First-principles data

BaPdIn3 (space group Cmcm, No. 63) by r2SCAN meta-GGA -> electron occupation of the 5p subshell per barium atom 5.9, mean energy of the filled barium 5p states measured from the Fermi level -13.63 eV, electron occupation of the 4d subshell per palladium atom 9.4, mean energy of the filled palladium 4d states measured from the Fermi level -2.85 eV, electron occupation of the 5s subshell per indium atom 1.2, mean energy of the filled indium 5s states measured from the Fermi level -5.27 eV
Ba2SrPd4Sn3 (space group P-4m2, No. 115) by r2SCAN meta-GGA -> electron occupation of the 5p subshell per tin atom 3.2, mean energy of the filled tin 5p states measured from the Fermi level -2.26 eV
Mn2AtCl3 (space group P-3m1, No. 164) by r2SCAN+U+rVV10 -> electron occupation of the 3d subshell per manganese atom 5.2, manganese 3d band centre (filled states only, valence band top at zero) -3.73 eV, electron occupation of the 6p subshell per astatine atom 5.4, astatine 6p band centre (filled states only, valence band top at zero) -1.47 eV, electron occupation of the 3p subshell per chlorine atom 5.6, chlorine 3p band centre (filled states only, valence band top at zero) -3.49 eV
Rb2AgVBr6 (space group C2/m, No. 12) by r2SCAN+U+rVV10 -> electron occupation of the 4p subshell per rubidium atom 6.0, rubidium 4p band centre (filled states only, valence band top at zero) -10.13 eV, electron occupation of the 4d subshell per silver atom 9.9, silver 4d band centre (filled states only, valence band top at zero) -2.21 eV, electron occupation of the 3d subshell per vanadium atom 3.4, vanadium 3d band centre (filled states only, valence band top at zero) -2.06 eV
NaPbBrF2 (space group P4mm, No. 99) by r2SCAN meta-GGA -> electron occupation of the 2p subshell per fluorine atom 5.7, fluorine 2p band centre (filled states only, valence band top at zero) -2.98 eV
KEu(SeO4)2 (space group P-1, No. 2) by r2SCAN meta-GGA -> electron occupation of the 4p subshell per selenium atom 1.4, selenium 4p band centre (filled states only, valence band top at zero) -5.22 eV, electron occupation of the 2p subshell per oxygen atom 4.8, oxygen 2p band centre (filled states only, valence band top at zero) -2.05 eV
Sc6AsSe3S2 (space group C2/m, No. 12) by r2SCAN meta-GGA -> electron occupation of the 4p subshell per selenium atom 4.8, mean energy of the filled selenium 4p states measured from the Fermi level -4.83 eV, electron occupation of the 3p subshell per sulfur atom 4.7, mean energy of the filled sulfur 3p states measured from the Fermi level -5.79 eV
C8H20N22O6 (space group P-1) by r2SCAN+rVV10 -> electron occupation of the 2p subshell per nitrogen atom 3.2, nitrogen 2p band centre (filled states only, valence band top at zero) -5.09 eV
C11H12ClF3N2O2RuS (space group P-1, No. 2) by r2SCAN+rVV10 -> electron occupation of the 2p subshell per carbon atom 2.7, carbon 2p band centre (filled states only, valence band top at zero) -5.77 eV, electron occupation of the 2p subshell per oxygen atom 4.8, oxygen 2p band centre (filled states only, valence band top at zero) -3.93 eV, electron occupation of the 3p subshell per sulfur atom 1.5, sulfur 3p band centre (filled states only, valence band top at zero) -7.36 eV
MgIn2GaSn2 (space group Ibam, No. 72) by r2SCAN meta-GGA -> electron occupation of the 5s subshell per indium atom 1.4, mean energy of the filled indium 5s states measured from the Fermi level -4.57 eV, electron occupation of the 5p subshell per indium atom 1.7, mean energy of the filled indium 5p states measured from the Fermi level -3.55 eV, electron occupation of the 4s subshell per gallium atom 1.4, mean energy of the filled gallium 4s states measured from the Fermi level -5.45 eV
Ra2InO3Br (space group P4/nmm, No. 129) by r2SCAN meta-GGA -> electron occupation of the 4p subshell per bromine atom 5.7, bromine 4p band centre (filled states only, valence band top at zero) -1.88 eV
Y3ScC2S2 (space group P3m1, No. 156) by r2SCAN meta-GGA -> electron occupation of the 4d subshell per yttrium atom 1.9, electron occupation of the 3d subshell per scandium atom 1.6, electron occupation of the 2p subshell per carbon atom 3.5, carbon 2p band centre (filled states only, valence band top at zero) -1.11 eV, electron occupation of the 3p subshell per sulfur atom 4.8, sulfur 3p band centre (filled states only, valence band top at zero) -3.46 eV